SOGGA predicts that RbSc5Te2Se6 (Cm) (remark: doubtful: it includes the strain energy of another functional's geometry) has a formation energy referenced to the C2/m phases of RbSc5Te8 and RbSc5Se8 of 11.38 meV/atom.

DFT-r2SCAN gives InPdRuSc (F-43m) an average atomic basin volume of scandium from Bader analysis of 10.1 Å3, an average atomic basin volume of ruthenium from Bader analysis of 20.6 Å3, an average atomic basin volume of palladium from Bader analysis of 19.6 Å3 and an average atomic basin volume of indium from Bader analysis of 16.5 Å3.

DFT-HSE06 gives PaBr2Cl (Imm2) a calculated min. direct gap of 1.40 eV.

revTPSS predicts that Cd2MgCaSrBaSb2As2 (Cm) (superlattice, 1/1 stacking) (remark: doubtful: it includes the strain energy of another functional's geometry) has a formation enthalpy of -0.82 eV atom⁻¹.

HSE06 + SOC gives conduction-band electrons in Ga2Ca2Se2S3 (P-3m1) a thermopower at 300 K for a doping level of 1e+18 cm⁻³ of -304 μV K⁻¹, a thermopower at 300 K for a doping level of 1e+19 cm⁻³ of -133 μV K⁻¹ and a thermopower at 300 K for a doping level of 1e+20 cm⁻³ of -27 μV K⁻¹.

r²SCAN+rVV10 predicts that a MgCu2-type NdPt2 (111)/monoclinic La2SiO5 (010) stack has a minimum interfacial distance of 2.31 Å and an interface dipole Δ of 1.21 eV.

r²SCAN+rVV10 gives elpasolite YNaCs2Br6 an elastic shear modulus of 11.8 GPa, a Young's modulus of 29.9 GPa, a Poisson ratio (ν) of 0.26, a calculated density of 4.04 g cm⁻³, a bulk modulus of elasticity of 20.8 GPa and an A^U of 0.42. Experimentally, YNaCs2Br6 (Fm-3m) has a density of 3.9 g/cm³ (Ce-doped).

DFT-r2SCAN predicts that GaW3 (Pm-3n) has a Vzz at the W nucleus of -0.77 ×10²¹ V/m², a quadrupole asymmetry parameter for tungsten of 0.00 and a Vzz at the Ga nucleus of 0.00 ×10²¹ V/m².

DFT-r2SCAN predicts that Be2CuCsF8 (R-3) has a site-resolved magnetic moment (Cu) of 1.25 μB.

r²SCAN+rVV10 shifted to the HSE06 gap predicts that Pb3Xe11F58P6 (C2/m) has a long-wavelength index of refraction of 1.63, an ion-clamped dielectric constant of 2.66, a n at 589 nm of 1.66, a Δn(λ → ∞) of 0.067, a birefringence at 589 nm of 0.078 and an Abbe's number of 28.

r²SCAN+rVV10 with HSE06 band edges predicts that a La substitutional on Hf (LaHf) in 1T-hafnium disulphide (P-3m1) (remark: further charges may be stable) has an E(3+/-) - E_VBM of 0.20 eV and an E_CBM - E(3+/-) of 1.66 eV.

a dielectric-dependent hybrid + SOC gives the β-Al1.5In0.25Ga0.25O3/β-Ga1.25Al0.75O3 interface on a (010) β-Ga2O3 substrate a conduction band step from the first layer to the second layer of -0.198 eV, a calculated band gap of the first layer of 6.176 eV and a calculated band gap of the second layer of 5.781 eV.